{"compound": "K2PdH2F8", "space_group": "P2_1/c", "method": "DFT-HSE06", "theoretical electronic band gap [eV]": 4.24}
{"compound": "Sr3Al2O6", "space_group": "I4/mmm", "method": "GW (G₀W₀@r²SCAN)", "theoretical electronic band gap [eV]": 4.00, "experiment": "Sr3Al2O6 (Pa-3): band gap = 6.3 eV"}